MnAlO(PO₄) [P2₁/c, monoclinic] by r2SCAN+U → rms displacement u_rms of Mn along [100] at T = 298 K 0.101 Å, u_rms(Mn) along b at 298 K 0.080 Å, rms displacement of Mn along c at 298 K 0.093 Å, rms displacement u_rms of Al along [100] at T = 298 K 0.076 Å, u_rms(Al) along b at 298 K 0.073 Å, rms displacement of Al along c at 298 K 0.076 Å
Ba₃MnSb₂O₉ [C2/c, monoclinic] by r2SCAN+U → rms displacement u_rms of Sb along [100] at T = 298 K 0.065 Å, u_rms(Sb) along b at 298 K 0.066 Å, rms displacement of Sb along c at 298 K 0.061 Å, rms displacement u_rms of O along [100] at T = 298 K 0.106 Å, u_rms(O) along b at 298 K 0.108 Å, rms displacement of O along c at 298 K 0.103 Å
MnCrGeO₆ [P4₂nm, tetragonal] by r2SCAN+U → rms displacement of Mn along c at 298 K 0.046 Å, u_rms,⊥c(Mn, 298 K) 0.050 Å, rms displacement of Cr along c at 298 K 0.046 Å, u_rms,⊥c(Cr, 298 K) 0.053 Å, rms displacement of Ge along c at 298 K 0.048 Å, u_rms,⊥c(Ge, 298 K) 0.054 Å
CsMnGa2(PO4)3·2H2O [C2/c] by r2SCAN+U → rms displacement u_rms of Cs along [100] at T = 298 K 0.142 Å, u_rms(Cs) along b at 298 K 0.105 Å, rms displacement of Cs along c at 298 K 0.150 Å, rms displacement u_rms of Mn along [100] at T = 298 K 0.085 Å, u_rms(Mn) along b at 298 K 0.087 Å, rms displacement of Mn along c at 298 K 0.101 Å
Zn3BeO4 [Pmn21] by r²SCAN → rms displacement u_rms of Zn along [100] at T = 298 K 0.079 Å, u_rms(Zn) along b at 298 K 0.079 Å, rms displacement of Zn along c at 298 K 0.081 Å, rms displacement u_rms of Be along [100] at T = 298 K 0.077 Å, u_rms(Be) along b at 298 K 0.076 Å, rms displacement of Be along c at 298 K 0.076 Å
DyBi2O4Cl [P4/mmm] by r²SCAN → rms displacement of Dy along c at 298 K 0.087 Å, u_rms,⊥c(Dy, 298 K) 0.069 Å, rms displacement of Bi along c at 298 K 0.076 Å, u_rms,⊥c(Bi, 298 K) 0.074 Å, rms displacement of O along c at 298 K 0.094 Å, u_rms,⊥c(O, 298 K) 0.078 Å
Sr₃SeO₆ [P2₁/c, monoclinic] by r²SCAN → rms displacement u_rms of Sr along [100] at T = 298 K 0.089 Å, u_rms(Sr) along b at 298 K 0.090 Å, rms displacement of Sr along c at 298 K 0.088 Å, rms displacement u_rms of Se along [100] at T = 298 K 0.060 Å, u_rms(Se) along b at 298 K 0.061 Å, rms displacement of Se along c at 298 K 0.059 Å
ordered Ba₀.₅Sr₀.₂₅Ca₀.₂₅Te [P2/m, monoclinic] by r2SCAN+rVV10 → rms displacement u_rms of Ca along [100] at T = 298 K 0.120 Å, u_rms(Ca) along b at 298 K 0.120 Å, rms displacement of Ca along c at 298 K 0.117 Å, rms displacement u_rms of Te along [100] at T = 298 K 0.109 Å, u_rms(Te) along b at 298 K 0.108 Å, rms displacement of Te along c at 298 K 0.109 Å
Ba2Si3O8 [P21/c] by r²SCAN → rms displacement u_rms of O along [100] at T = 298 K 0.115 Å, u_rms(O) along b at 298 K 0.110 Å, rms displacement of O along c at 298 K 0.104 Å
Au₃ScO₆ [P1̄, triclinic] by r²SCAN → rms displacement u_rms of O along [100] at T = 298 K 0.114 Å, u_rms(O) along b at 298 K 0.097 Å, rms displacement of O along c at 298 K 0.092 Å
Co(BF₄)₂ [C2/c, monoclinic] by r2SCAN+U+rVV10 → rms displacement u_rms of F along [100] at T = 298 K 0.149 Å, u_rms(F) along b at 298 K 0.157 Å, rms displacement of F along c at 298 K 0.146 Å
LiH₂C₅O₄ [P1̄, triclinic] by r²SCAN → rms displacement u_rms of C along [100] at T = 298 K 0.128 Å, u_rms(C) along b at 298 K 0.121 Å, rms displacement of C along c at 298 K 0.144 Å, rms displacement u_rms of O along [100] at T = 298 K 0.155 Å, u_rms(O) along b at 298 K 0.140 Å, rms displacement of O along c at 298 K 0.192 Å
MgBe2Te3 [Cc] by r2SCAN+rVV10 → rms displacement u_rms of Mg along [100] at T = 298 K 0.118 Å, u_rms(Mg) along b at 298 K 0.116 Å, rms displacement of Mg along c at 298 K 0.123 Å, rms displacement u_rms of Be along [100] at T = 298 K 0.112 Å, u_rms(Be) along b at 298 K 0.110 Å, rms displacement of Be along c at 298 K 0.111 Å
ordered ZnTe₀.₂₅Se₀.₇₅ [R3m, rhombohedral] by r2SCAN+rVV10 → rms displacement of Zn along c at 298 K 0.115 Å, u_rms,⊥c(Zn, 298 K) 0.117 Å, rms displacement of Te along c at 298 K 0.102 Å, u_rms,⊥c(Te, 298 K) 0.104 Å, rms displacement of Se along c at 298 K 0.099 Å, u_rms,⊥c(Se, 298 K) 0.099 Å
Sc₂VO₅ [P1, triclinic] by r2SCAN+U → rms displacement u_rms of O along [100] at T = 298 K 0.079 Å, u_rms(O) along b at 298 K 0.080 Å, rms displacement of O along c at 298 K 0.077 Å
AgIrTeO₆ [P3̄1c, trigonal] by r²SCAN → rms displacement of Ag along c at 298 K 0.106 Å, u_rms,⊥c(Ag, 298 K) 0.096 Å, rms displacement of Ir along c at 298 K 0.089 Å, u_rms,⊥c(Ir, 298 K) 0.071 Å, rms displacement of Te along c at 298 K 0.099 Å, u_rms,⊥c(Te, 298 K) 0.070 Å
TaNiTe₅ [Cmcm, orthorhombic] by r2SCAN+rVV10 → rms displacement u_rms of Te along [100] at T = 298 K 0.087 Å, u_rms(Te) along b at 298 K 0.103 Å, rms displacement of Te along c at 298 K 0.096 Å
Na₂Pr₄O₂Cl₉ [P2₁/m, monoclinic] by r²SCAN → rms displacement u_rms of O along [100] at T = 298 K 0.102 Å, u_rms(O) along b at 298 K 0.091 Å, rms displacement of O along c at 298 K 0.101 Å, rms displacement u_rms of Cl along [100] at T = 298 K 0.148 Å, u_rms(Cl) along b at 298 K 0.146 Å, rms displacement of Cl along c at 298 K 0.134 Å
AuAlTe [C2/m, monoclinic] by r2SCAN+rVV10 → rms displacement u_rms of Te along [100] at T = 298 K 0.109 Å, u_rms(Te) along b at 298 K 0.101 Å, rms displacement of Te along c at 298 K 0.133 Å
Gd2Zn(SO4)2(TeO3)2 [P-1] by r²SCAN → rms displacement u_rms of O along [100] at T = 298 K 0.117 Å, u_rms(O) along b at 298 K 0.111 Å, rms displacement of O along c at 298 K 0.106 Å
Mg₂GaO₂(BO₃) [Pbam, orthorhombic] by r²SCAN → rms displacement u_rms of Mg along [100] at T = 298 K 0.068 Å, u_rms(Mg) along b at 298 K 0.065 Å, rms displacement of Mg along c at 298 K 0.070 Å, rms displacement u_rms of Ga along [100] at T = 298 K 0.057 Å, u_rms(Ga) along b at 298 K 0.069 Å, rms displacement of Ga along c at 298 K 0.058 Å
Li3LaY2Se6 [C2/m] by r²SCAN → rms displacement u_rms of Y along [100] at T = 298 K 0.092 Å, u_rms(Y) along b at 298 K 0.090 Å, rms displacement of Y along c at 298 K 0.113 Å, rms displacement u_rms of Se along [100] at T = 298 K 0.103 Å, u_rms(Se) along b at 298 K 0.102 Å, rms displacement of Se along c at 298 K 0.104 Å
Y4Ti3GeO14 [R-3m] by r²SCAN → rms displacement of O along c at 298 K 0.072 Å, u_rms,⊥c(O, 298 K) 0.074 Å
La2Be2GeO7 [P-421m] by r²SCAN → rms displacement of O along c at 298 K 0.075 Å, u_rms,⊥c(O, 298 K) 0.079 Å
Cs₂VF₆ [Immm, orthorhombic] by r2SCAN+U → rms displacement u_rms of Cs along [100] at T = 298 K 0.185 Å, u_rms(Cs) along b at 298 K 0.173 Å, rms displacement of Cs along c at 298 K 0.173 Å, u_rms(V) along b at 298 K 0.156 Å, rms displacement of V along c at 298 K 0.154 Å
KCd(CO₃)F [P6̄c2, hexagonal] by r²SCAN → rms displacement of K along c at 298 K 0.119 Å, u_rms,⊥c(K, 298 K) 0.150 Å, rms displacement of Cd along c at 298 K 0.089 Å, u_rms,⊥c(Cd, 298 K) 0.118 Å, rms displacement of C along c at 298 K 0.125 Å, u_rms,⊥c(C, 298 K) 0.098 Å
Sr₂Sn(OH)₈ [P2₁/c, monoclinic] by r²SCAN → rms displacement u_rms of Sr along [100] at T = 298 K 0.094 Å, u_rms(Sr) along b at 298 K 0.095 Å, rms displacement of Sr along c at 298 K 0.088 Å, rms displacement u_rms of Sn along [100] at T = 298 K 0.080 Å, u_rms(Sn) along b at 298 K 0.079 Å, rms displacement of Sn along c at 298 K 0.076 Å
Pt₂S₃ [R3̄m, rhombohedral] by r2SCAN+rVV10 → rms displacement of Pt along c at 298 K 0.073 Å, u_rms,⊥c(Pt, 298 K) 0.058 Å, rms displacement of S along c at 298 K 0.082 Å, u_rms,⊥c(S, 298 K) 0.069 Å
PtP₂O₆F₂ [P3̄, trigonal] by r2SCAN+rVV10 → rms displacement of F along c at 298 K 0.093 Å, u_rms,⊥c(F, 298 K) 0.125 Å
Ba₃NiON₂ [P4/mmm, tetragonal] by r²SCAN → rms displacement of Ba along c at 298 K 0.095 Å, u_rms,⊥c(Ba, 298 K) 0.101 Å, rms displacement of Ni along c at 298 K 0.091 Å, u_rms,⊥c(Ni, 298 K) 0.090 Å, rms displacement of O along c at 298 K 0.109 Å, u_rms,⊥c(O, 298 K) 0.142 Å
CuMg₂V₂O₈ [P2₁/c, monoclinic] by r²SCAN → rms displacement u_rms of V along [100] at T = 298 K 0.061 Å, u_rms(V) along b at 298 K 0.064 Å, rms displacement of V along c at 298 K 0.069 Å, rms displacement u_rms of O along [100] at T = 298 K 0.083 Å, u_rms(O) along b at 298 K 0.080 Å, rms displacement of O along c at 298 K 0.084 Å
wurtzite-derived Zn₂PN₃ by r²SCAN → rms displacement u_rms of N along [100] at T = 298 K 0.064 Å, u_rms(N) along b at 298 K 0.063 Å, rms displacement of N along c at 298 K 0.064 Å